r2SCAN+U+rVV10 predicts that Cl<sub>9</sub>Cr<sub>2</sub>Cs<sub>3</sub>Li (space group C2/m, no. 12) has a μ_0M_s of 0.22 T. r2SCAN+rVV10 gives Al<sub>2</sub>AsRb<sub>3</sub>Se<sub>3</sub> (space group Pnma, no. 62) a ΔH<sub>f</sub> of -1.19 eV atom⁻¹. r²SCAN gives CLuRh<sub>3</sub> (space group Pm-3m, no. 221) an elastic stiffness constant C<sub>11</sub> of 351 GPa, an elastic stiffness constant C<sub>12</sub> of 161 GPa and an elastic stiffness constant C<sub>44</sub> of 87.6 GPa. HSE predicts that CaI<sub>6</sub>K<sub>2</sub>Mn (space group R-3, no. 148) has a calculated energy band gap of 4.27 eV. r2SCAN+rVV10 predicts that Na<sub>3</sub>Pu<sub>2</sub>Se<sub>6</sub>Th (space group C2/m, no. 12) has an electric field gradient V<sub>zz</sub> at Th of 6.01 ×10²¹ V/m², a η of the EFG at Th of 0.06, a magnitude of the Th quadrupole coupling constant of 452 MHz and a maximum thorium nuclear quadrupole resonance (NQR) frequency of 136 MHz. GGA-PBEsol gives As<sub>4</sub>IrNiRu<sub>2</sub>Sr<sub>2</sub> (space group C222, no. 21) (biaxially strained by -2.4% in the (010) plane) a volume of 18.8 Å^3/atom. r2SCAN+U+rVV10 gives NiO<sub>8</sub>Re<sub>2</sub> (space group C2/m, no. 12) a first-order pressure coefficient of the electronic gap of -210 meV/GPa, a calculated slope of E<sub>g</sub> versus the natural logarithm of volume of 2.04 eV, a calculated derivative of the smallest direct gap with respect to ln V of 2.10 eV, a logarithmic volume derivative of the magnetic moment of 0.00 and a bulk modulus B of 9.8 GPa. r2SCAN+rVV10 predicts that K<sub>3</sub>Sc<sub>3</sub>Se<sub>8</sub>U (space group R-3m, no. 166) has a μ_0M_s of 0.056 T. r²SCAN predicts that layered perovskite Sr2MoO4 (space group I4/mmm) has a width of the transparency window above the lowest plasmon of 0.18 eV, a metric chroma (C*) of 30, a lightness L* of 57, a CIELAB red–green component of -10, a CIE 1976 colour parameter b* of 29 and a lowest plasma energy ħω_p over all polarisations of 0.20 eV. r²SCAN gives AgNi<sub>2</sub>Y<sub>2</sub> (space group P4/mbm, no. 127) an Y 4d partial density of states at the Fermi level per eV per Y atom of 0.86, a Ni 3d partial density of states at the Fermi level per eV per Ni atom of 0.44 and an Ag 4d partial density of states at the Fermi level per eV per Ag atom of 0.059. HSE gives ordered Cu<sub>2</sub>Sn<sub>0.5</sub>Ge<sub>0.5</sub>S<sub>3</sub> (space group Cm, no. 8) (biaxially strained by +2% in the (100) plane) an E<sub>strain</sub> of 6.702 meV atom⁻¹ and an avg. in-plane stress (+ = tension) of 2.689 GPa. r2SCAN+rVV10 predicts that Cl<sub>4</sub>IrK (space group C2/c, no. 15) has a convex hull distance ΔE<sub>hull</sub> of 64 meV atom⁻¹, an atomisation energy per atom of 3.53 eV atom⁻¹, a crystal density of 3.60 g/cm^3 and a SOC-corrected formation energy of -1.239 eV atom⁻¹. MACE-MPA-0 (machine-learned potential) gives HfNiSi<sub>3</sub>Zr (space group Amm2, no. 38) (cell parameters taken from HfTiNiSi<sub>3</sub>) (remark: without LO-TO splitting) a top zone-centre optical mode of 344 cm⁻¹. r²SCAN predicts that C<sub>4</sub>Hf<sub>5</sub>N (space group Immm, no. 71) has a CIELAB lightness of 67, an a* of 0.00, a color parameter b* of 2 and a colour coordinate C* (CIELAB) of 2. MACE-MPA-0+D3(BJ) (machine-learned potential) predicts that InNb<sub>2</sub>S<sub>8</sub>Sc (space group P2, no. 3) has a Debye temperature derived from elastic moduli of 344.9 K. r²SCAN gives Si<sub>Ga</sub> (13-fold site) in Co<sub>2</sub>Ga<sub>3</sub>V (space group P4/mmm, no. 123) (1 in every 12 substituted) a unit-cell parameter a of 2.811 angstrom, a c of 9.321 angstrom, a mean dopant–neighbour distance over the 13 closest atoms of 2.622 angstrom and a ΔV<sub>atom</sub>/V<sub>atom</sub> of -0.008 %. r2SCAN+rVV10 with HSE06 band edges gives P<sub>Si</sub> in Cu<sub>2</sub>MgSSiTe<sub>3</sub> (space group Cm, no. 8) an E(0/+1) - E<sub>VBM</sub> of 0.79 eV, a donor ionization energy (0/+1) of 0.93 eV, an acceptor ionization energy (-1/0) of 1.08 eV and an E<sub>CBM</sub> - E(-1/0) of 0.63 eV. r2SCAN+U gives BaMgNiF7 (space group P21/c) a convex hull distance ΔE<sub>hull</sub> of 26 meV atom⁻¹ and a crystal density of 4.66 g/cm^3. r2SCAN+U gives a disordered solid solution of CaFe<sub>0.5</sub>Mo<sub>0.5</sub>O<sub>3</sub> (space group Pnma, no. 62) a ΔH<sub>f</sub> of -2.55 eV atom⁻¹. r²SCAN gives Ga<sub>2</sub>MgPt<sub>2</sub>Zn<sub>2</sub> (space group R-3m, no. 166) a DOS at the Fermi level (SOC included) of 0.22 per eV per atom. r2SCAN+rVV10 predicts that Ba<sub>5</sub>Sb<sub>4</sub>Te<sub>3</sub> (space group I4/mmm, no. 139) has a magnetization M of 0.00 μB/atom. r²SCAN gives V<sub>Si</sub>[0] (9-fold site) in CuSi<sub>4</sub>Ti<sub>4</sub> (space group C2/m, no. 12) (27-site supercell) an average outward relaxation of the first-neighbor shell around the defect of -0.021 angstrom and a largest displacement of a host atom of 0.205 angstrom. r²SCAN gives Co<sub>3</sub>FeTi<sub>2</sub> (space group P-3m1, no. 164) a calculated energy band gap of 0.00 eV. r2SCAN+rVV10 gives InAl3Te4 (space group P63mc) (at 600 K) a phonon frequency at 50% of cumulative κ<sub>lat</sub> (grain size 100 nm) of 59 cm⁻¹ and a phonon frequency at 90% of cumulative κ<sub>lat</sub> (grain size 100 nm) of 90 cm⁻¹. MACE-MPA-0 (machine-learned potential) predicts that HfTa<sub>3</sub>Zn<sub>8</sub> (space group P3m1, no. 156) has a bulk modulus of 150 GPa. optB86b-vdW predicts that HoLi<sub>3</sub>Sb<sub>2</sub> (space group P-3m1, no. 164) has a crystal density of 5.73 g/cm^3, an energy relative to competing phases of -17 meV atom⁻¹ and a total density of states (TDOS) at E<sub>F</sub> of 0.05 per eV per atom. PET-OMat-S (machine-learned potential) gives GaIrZn (space group P-62m, no. 189) a volume of 15.0 Å^3/atom. PET-MAD-S 1.6 (machine-learned potential) gives Br<sub>2</sub>Cs<sub>2</sub>I<sub>4</sub>S (space group I4/mmm, no. 139) a ΔH<sub>f</sub> of -0.96 eV atom⁻¹. r2SCAN+rVV10 gives AlGaInSb<sub>3</sub> (space group Imm2, no. 44) a mean In on-site force constant of 124 N/m, a mean Ga on-site force constant of 118 N/m, a mean Al on-site force constant of 128 N/m and a mean Sb on-site force constant of 143 N/m. HSE gives As on N's site next to C on Ga's site in wurtzite GaN (space group P63mc) (remark: As_N–C_Ga can rearrange into a lower defect) a μ<sub>spin</sub>(q = +3) of 0 μB. r2SCAN with HSE06 band edges gives interstitial Rb in RbH2PO3 (space group P21/c) (in equilibrium with the phases into which the crystal would decompose) (remark: further charges may be stable) a defect formation energy at the valence band maximum (q = +1) of -2.49 eV. r²SCAN gives MgNi<sub>3</sub>Zn<sub>4</sub> (space group P4/mmm, no. 123) (remark: metallic, and in good metals electrons carry most of the heat) a K/G of 2.67, a longitudinal sound velocity of 4.98 km s⁻¹, a v<sub>t</sub> of 2.49 km s⁻¹, an average sound speed v<sub>avg</sub> of 2.80 km s⁻¹, a Debye temp. of 357 K and a κ<sub>L</sub>,min of 1.0 W/(m K).